1. YWF6 (space group Fm-3m, cubic): GGA-PBEsol lowest ω_opt(Γ) (< 0 if imaginary) 58.99 cm^-1
2. GaAs, [001]–[110] shear strain: +6.75%: PBEsol+D3 energy relative to the unstrained structure 17.43 meV/atom, shear component of the stress tensor 3.647 GPa
3. ZnBe3Te4 (space group I-42m, tetragonal): r²SCAN net spin moment 0.00 μ_B/atom
4. KCu4AsS4 (space group P2_1, monoclinic), potassium-site vacancy (VK): r2SCAN with HSE06 band edges charge-state transition level (-1/0) referenced to the VBM 0.13 eV, charge-state transition level (-1/0) under the CBM 2.12 eV
5. InP(001) with a CuGa2 overlayer: r²SCAN interface energy per unit area 0.62 J m⁻²
6. RbLiGeF6 (space group P312, trigonal): GGA-PBEsol mean atomic volume 15.6 Å3/atom
7. Ga5P4Sb (space group Cm, monoclinic): r²SCAN mean atomic volume 21.7 Å3/atom
8. La2PdCuZn4 (space group Amm2, orthorhombic): r²SCAN electric field gradient Vzz at Pd 19.1 ×10²¹ V/m², EFG asymmetry (Pd) 0.06, abs(CQ) for Pd 305 MHz, Pd NQR frequency ν_NQR (highest line) 91.4 MHz, electric field gradient Vzz at Cu 7.66 ×10²¹ V/m², EFG asymmetry (Cu) 0.07
9. B2AsSb (space group R3m, rhombohedral), uniaxial ε_[1-100] = +3%, ε⊥ = 0: evGW0@r2SCAN calculated Eg (direct) 1.807 eV
10. LaRuGeSi2 (space group I4mm, tetragonal): r²SCAN electric field gradient Vzz at La 0.70 ×10²¹ V/m², EFG asymmetry (La) 0.00, abs(CQ) for La 3.48 MHz, La NQR frequency ν_NQR (highest line) 0.745 MHz, electric field gradient Vzz at Ru -1.73 ×10²¹ V/m², EFG asymmetry (Ru) 0.00
11. Ti3AlN(110) [Pm-3m]/Gd2Sn2O7(110) [Fd-3m] interface: r2SCAN+rVV10 shortest interatomic distance across the interface 1.86 Å, interface dipole potential step ΔV -0.870 eV
12. GaN (space group P63mc), Pd migration by the interstitial mechanism, wurtzite, charge +2, unpaired electrons: 2: HSE06 (remark: If the spin changes on the way, to 0 unpaired electrons, the barrier in r2SCAN could be as low as 0.41 eV; If the spin changes on the way, to 0 unpaired electrons, the barrier in HSE06 could be as low as 0.44 eV) migration energy barrier Em parallel to the (0 0 1) plane 0.63 eV